Simulation summary

tetragonal ZrAg2 in I4/mmm was studied in r2SCAN, where its frequency of the lowest Γ-point optical mode (negative values denote imaginary frequencies) equals 135.3 cm-1.
Sr2CdWO6 in P21/c was studied in r2SCAN shifted to the HSE06 gap, where its refractive index at 8° from [001] at a wavelength of 589 nm equals 2.11, its RI at 589 nm (almost normal to the bc plane) equals 2.12 and its index of refraction along b at a wavelength of 589 nm equals 2.13.
Within r2SCAN, orthorhombic Ca2Pt2Cd in Immm is found to have an incompressibility of 81 GPa.
Sr8BiSb3I4 in R-3m was studied in r2SCAN+rVV10, where its average Bader volume of Sr equals 22.0 Å³, its average Bader volume of Bi equals 59.2 Å³, its average Bader volume of Sb equals 57.7 Å³ and its average Bader volume of I equals 56.0 Å³.
Within r2SCAN, the (11-20) surface of hexagonal KZnSb in P-6m2 (slab thickness = 11.2 Å) is found to have a surface ionisation energy of 3.77 eV.
Within r2SCAN, K2Na2Sb2F10·3H2O in Cmcm is found to have an electron DOS effective mass of 2.2 mₑ, an effective density of states at the conduction band edge at 300 K of 8.4e+19 cm⁻³, an energy separation to the next conduction band of 0.00 eV, an effective mass of holes of 9.7 mₑ, a hole density-of-states effective mass of 11 mₑ and an effective valence band density of states (300 K) of 9.7e+20 cm⁻³.
monoclinic ScO2 in C2/m (ε_[100] = +3%, uniaxial) was studied in BLYP, where its frequency of the lowest Γ-point optical mode (negative values denote imaginary frequencies) equals 185.4 cm-1.
Within r2SCAN+rVV10, rhombohedral KSmSe2 in R-3m (temperature: 300 K) is found to have a cubic anharmonicity of the forces at classical thermal amplitudes as a percentage of the harmonic term of 21, a four-phonon scattering as a percentage of all scattering of heat-carrying phonons of 11 and an off-diagonal contribution to lattice thermal conductivity in percent of 2.
Within r2SCAN+rVV10, orthorhombic MnRhSe2 in Pmm2 is found to have a Mn-3d N(EF) per eV per Mn atom of 0.55, a Rh-4d N(EF) per eV per Rh atom of 1.18 and a Se-4p N(EF) per eV per Se atom of 0.54.
Within r2SCAN, H migration by the interstitial mechanism in Sc2O3 (bixbyite, charge -1) (remark: this method missed its lab check) is found to have a migration barrier in all three dimensions of 1.54 eV.
CaCr2Bi2 in Pmma was studied in r2SCAN, where its ΔHf equals -0.30 eV atom⁻¹.
Within r2SCAN with HSE06 band edges, the V_{Ta} defect in tetragonal CsBa2Ta3O10 in P4/mmm (Wyckoff 1d, x = 0.5, y = 0.5, z = 0.5) is found to have an E(-/4-) - E_VBM of 1.37 eV, an E_CBM - E(-/4-) of 2.01 eV, an E(4-/5-) - E_VBM of 1.60 eV and an E_CBM - E(4-/5-) of 1.78 eV.
tetragonal BaZnTiSe4 in P4/nbm was studied in r2SCAN+SOC, where its ΔHf equals -1.48 eV atom⁻¹.
Within HSE06, tetragonal Rb5CdF8 in I-4 is found to have a maximum absolute site-projected moment within F spheres of 0.25 μ_B.
monoclinic PtH2Cl6 in C2/c was studied in r2SCAN+rVV10 (remark: without LO-TO splitting), where its highest Γ-point phonon frequency equals 2732 cm-1.
Within HSE06, S vacancy in Rb3Ac2BiS6 in C2/m (site 8j at 0.23 0.34 0.71) is found to have an E(2+/0) - E_VBM of 1.98 eV and an E_CBM - E(2+/0) of 1.77 eV.
monoclinic RaSi2O5 in C2/c was studied in HSE06, where its calculated minimum direct band gap equals 6.26 eV.
Within PBEsol, rhombohedral BaPdAu2 in R-3m is found to have a DOS within ~0.2 eV of EF of 0.488 states/eV per atom, a mean Fermi speed of 6.187 10⁵ m/s, a Hill-averaged shear modulus GH of 23.09 GPa, an E_Hill of 61.55 GPa, an elastic stiffness coefficient c11 of 138.9 GPa and an elastic stiffness coefficient c12 of 61.78 GPa.
Within HSE06, rhombohedral Cs3Pu3SbS8 in R-3m is found to have a calculated band gap in one spin channel of 2.86 eV.
Within PBEsol, HfZn2Sb in I-4m2 is found to have a θD from the mean sound velocity of 319.6 K.
orthorhombic Rh3Zn2Ge in Cmmm was studied in r2SCAN, where its incompressibility equals 204 GPa.
Within r2SCAN, triclinic Li5PtO4 in P-1 is found to have a hole mass mh at 7 degrees from [10−1] of 2.4 mₑ, a hole mass mh at 22 degrees from [101] of 3.8 mₑ and a hole mass 10° off the (010) normal of 7.0 mₑ.
triclinic Ba10YBi9O30 in P-1 was studied in r2SCAN, where its Bi 6p PDOS per atom integrated over occupied states equals 1.2, its DOS-weighted average of E − E_VBM over occupied Bi 6p states equals -4.78 eV, its O 2p PDOS per atom integrated over occupied states equals 5.1 and its DOS-weighted average of E − E_VBM over occupied O 2p states equals -2.82 eV.
The C_{B} defect in hexagonal YFeCo3B in P6/mmm (substitution level 1/6) was studied in HSEsol, where its DOS within ~0.4 eV of EF equals 0.271 states/eV per atom, its near-EF spin polarization equals -9.47 %, its net spin magnetic moment per cell equals 36.94 μ_B and its max. atomic spin moment ms equals 3.083 μ_B.
tetragonal MgRh4Al3 in P4/mmm was studied in PBEsol, where its V/N equals 13.4 A^3/atom.
Within r2SCAN+rVV10, the (10-1) surface of C12H14N2NiO4 in C2/c (ending in half a plane of H over 0.5 H (out of C2H), half a plane of H, half a plane of N, half a plane of C, half a plane of CH, half a plane of H, half a plane of H, H, H, half a plane of CH, half a plane of C, half a plane of N, half a plane of H, C2H0.5 (out of C2H), O, half a plane of H and O) is found to have an atom-projected moment m of the Ni atoms closest to the surface of 1.59 μ_B.
Within r2SCAN, triclinic Ca5TiSn4(BO3)10 in P-1 is found to have a rigidity modulus of 64.3 GPa, an elastic modulus (E) of 165 GPa, a Poisson's ratio of 0.29, a crystal density of 3.99 g/cm3, an incompressibility K of 122 GPa and an A^U of 1.3.
Within SevenNet-0 (machine-learned potential), tetragonal Sr3CaZn2 in P4/mmm is found to have a V/N of 36.5 A^3/atom.
The (11-20) surface of La2CuSi in R3m (4.2 Å film) was studied in LDA (remark: doubtful: it includes the strain energy of another functional's geometry), where its surface energy equals 1.14 J m⁻².
rhombohedral ZnGe2Se in R3m was studied in r2SCAN+rVV10, where its crystal density equals 5.29 g/cm3, its energy above the convex hull of competing phases equals 124 meV per atom and its E_coh equals 3.42 eV atom⁻¹.
monoclinic MgAlO(PO4) in P21/c was studied in r2SCAN, where its Δa/a (%) per 1% ΔV/V equals 0.24, its relative change in lattice constant b (%) for a volume expansion of 1% equals 0.35 and its axial strain εc (%) at a volume strain of 1% equals 0.43.
Within r2SCAN, tetragonal LaPdGa6 in P4/mmm is found to have a density of electronic states at εF of 0.30 per eV per atom.